First-principles data

Compound; Space group; Functional; Energy above hull [meV/atom]; Cohesive energy [eV/atom]; States at Fermi level [per eV per atom]; Unenhanced Sommerfeld coefficient [mJ/(mol K²)]; Density [g/cm³]; Formation energy with spin-orbit coupling [eV/atom]
PdRh2Te2 (palladium rhodium telluride); Ibam; DFT (r2SCAN); 45; 4.21; 0.29; 3.45; 10.08; -0.291